Simulation summary

[r²SCAN+U] Mo5GdO8 (P2_1/c): mean electron mass = 8.90 electron masses
[r2SCAN] IrZnCa2O6 (C2/m): mean electron mass = 2.60 electron masses
[r²SCAN+rVV10] PaHo2Cs2S6 (C2/m): mean electron mass = 1.20 electron masses
[r²SCAN+U] Cr2CoO4 spinel: mean electron mass = 0.98 electron masses
[r²SCAN+rVV10] Tl2AcBiS4 (P2/m): mean electron mass = 0.25 electron masses
[PBEsol] chalcopyrite MgSiP2 (I-42d), -3% uniaxial strain along [110]: mean electron mass = 0.34 electron masses
[PBEsol] Ti2ZrBa3O9 (Amm2), +1% biaxial strain in the (001) plane, other dimensions held: mean electron mass = 0.69 electron masses
[r2SCAN] Sc3SbS3 (Cm): mean electron mass = 3.63 electron masses